First-principles data

ZrIr₅Al₄ (P4/mmm) by r2SCAN -> elastic stiffness constant C11 423 GPa, elastic stiffness constant C12 135 GPa, elastic stiffness constant C13 163 GPa, elastic stiffness constant C33 418 GPa, elastic stiffness constant C44 123 GPa, elastic stiffness constant C66 117 GPa
Sc₂Ru₂Ga (Immm) by r2SCAN -> average Bader charge of Sc 1.54 e, average Bader charge of Ru -1.46 e, average Bader charge of Ga -0.16 e
AlB₂N₃ (Imm2) by PBEsol -> lowest optical-branch frequency at the BZ center (negative for an imaginary mode) 349.4 cm⁻¹, average lattice thermal conductivity at 300 K 154.8 W m-1 K-1, mean κ_lat of the monoisotopic crystal at T = 300 K 164.3 W m-1 K-1
SiH/Cu₂WS₄ vdW heterojunction by r2SCAN+rVV10 with HSE06 band edges (remark: this method failed a lab check: barrier for holes) -> ΔEv (Cu₂WS₄ relative to SiH) -0.823 eV
Nb3GaSi (Cmmm) by r2SCAN (remark: metallic, and in good metals electrons carry most of the heat) -> K/μ 1.65, compressional wave velocity 6.71 km s⁻¹, transverse sound velocity 3.89 km s⁻¹, vm 4.31 km s⁻¹, Debye temperature (ΘD) 506 K, κph,min 1.3 W m-1 K-1
(0001)-oriented Mg₃H₄O surface (R3̄m) by r2SCAN+rVV10 -> surface formation energy 0.11 J/m^2
NbVMoO6 (C2/c) by r2SCAN+U -> CBM effective mass 1.10 mₑ
CuRhSiS4 (Imma), (101) surface, ending in half a plane of Si over Cu, from the bulk band edges by r2SCAN -> conduction band minimum below the vacuum level 4.52 eV
MgCuAs (P4/nmm), interstitial H, in the growth that favours it most by r2SCAN with HSE06 band edges -> defect formation energy of the +1 charge state for EF at the valence band edge 2.15 eV, defect formation energy of the 0 charge state for EF at the valence band edge 2.09 eV, defect formation energy of the -1 charge state for EF at the valence band edge 2.10 eV
YLaCu (Cmcm) by PBEsol -> bulk elastic modulus 47 GPa
MnNi3Pt (I4mm), on the lattice of MnNi3Co by HSE06 -> calculated band gap Eg 0.00 eV
Fe₂CoMn₃ (P2/m), at 8 GPa by PBEsol -> maximum distance from Mn to its first-shell neighbors 2.424 Å, relative volume variation -2.706 %